Simulation summary

Er2NO (space group R-3m); SevenNet-l3i5 (machine-learned potential) (remark: not the ground state); conventional cell volume (hexagonal axes): 165.1 Å³; number of formula units Z: 3
PtRuP6 (space group Pn-3); r²SCAN+rVV10; conventional cell volume (Z = 4): 521.3 Å³